[mBEEF] SbSeO [I4/mmm]: volume of the unit cell = 230.3 Å³, number of formula units Z = 4
[r2SCAN+rVV10] CsPbAs [P3m1]: volume of the unit cell (3 atoms) = 111.3 Å³, volume per atom = 37.10 Å³
[LDA] silver germanide Ag8Ge [I4/mmm]: volume of the unit cell (18 atoms) = 290.1 Å³, volume per atom = 16.12 Å³
[rev-vdW-DF2] TiZrHf2S2Se6 [Cm]: volume of the unit cell (24 atoms) = 562.9 Å³